crystal; symmetry; case; method; remark; result
Sr-Cu-Ag compound Sr4Cu3Ag; Pmm2; -; r2SCAN meta-GGA; -; "shear modulus 15.4 GPa; Young's modulus 39.4 GPa; Poisson ratio 0.28; density 4.63 g/cm³; hydrostatic bulk modulus 28.7 GPa; universal anisotropy index 0.50"
Cu3SiSe4; I-42m; -; r2SCAN meta-GGA; -; "elastic constant (C11) 94.8 GPa; elastic constant (C12) 63.8 GPa; elastic constant (C13) 64.3 GPa; elastic constant (C33) 99.8 GPa; elastic constant (C44) 37.9 GPa; elastic constant (C66) 36.9 GPa"
P2O5 (100) (Pnma)/Ge (110) (Fd-3m) heterointerface; -; -; r²SCAN+rVV10 with HSE06 band edges; -; "valence offset (film less substrate) -6.31 eV; conduction offset (film less substrate) 0.622 eV"
La5NS4; R-3m; -; r2SCAN meta-GGA; -; bulk modulus 91 GPa
GdFe6Sn6; Cmcm; -; r2SCAN meta-GGA; -; "magnetisation 0.38 T; spin polarisation at Fermi level -20 %"
PbPo (111) (Fm-3m) with a Pt (111) (Fm-3m) overlayer; -; -; r²SCAN+rVV10; this method failed a lab check: work of separation; work of separation 1.51 J/m²
Ca-Sc compound CaSc3; P-6m2; -; PET-OMAD-S (machine-learned potential); -; lowest optical phonon at the zone centre (negative if imaginary) 65.72 cm⁻¹
ordered WS1.5Se0.5; R3m; -; r²SCAN+D3(BJ); -; "elastic constant C44 15.79 GPa; Poisson's ratio (Hill average) 0.217"
BaTaTeO6; P-31c; -; r2SCAN meta-GGA; -; "unscreened plasma energy of free electrons 1.78 eV; least unscreened plasma energy over polarisations 0.27 eV; lowest plasmon 0.97 eV; interband onset 2.31 eV; width of clear window above plasmon 1.34 eV; sunlight absorbed by an opaque piece 82 %"
zirconium titanium nitride Zr2TiN3; Immm; -; r2SCAN meta-GGA; -; formation energy -1.89 eV/atom
BaPtS6; P-1; -; r²SCAN+rVV10; -; "bulk over shear modulus 2.35; longitudinal sound speed 3.17 km/s; transverse sound speed 1.65 km/s; mean sound speed 1.85 km/s; Debye temperature 179 K; minimum lattice thermal conductivity 0.38 W/(m K)"
K2HgSiSe4; I-42m; on the lattice of K2HgGeSe4; r2SCAN meta-GGA; -; elastic Debye temperature 174.9 K
SrAlTaO5; C2/c; -; r2SCAN meta-GGA; without LO-TO splitting; highest zone-center phonon frequency 941 cm-1
Sr-Mg-La compound SrMg3La2; P4/mmm; -; r²SCAN+SOC; -; density of states within about 0.2 eV of the Fermi level 0.871 states/eV per atom
Hf2ZrNiPd3As4; Pm; -; r2SCAN meta-GGA; -; "field gradient Vzz (Zr) -3.65 ×10²¹ V/m²; field gradient's asymmetry (Zr) 0.22; quadrupole coupling size (Zr) 15.5 MHz; highest NQR line (Zr) 4.61 MHz; field gradient Vzz (Ni) -1.07 ×10²¹ V/m²; field gradient's asymmetry (Ni) 0.72"
V-Al compound VAl10; Fd-3m; neutral vanadium vacancy, V-rich; r2SCAN meta-GGA; -; "unrelaxed formation energy 3.09 eV; change of net moment 0.0 μB"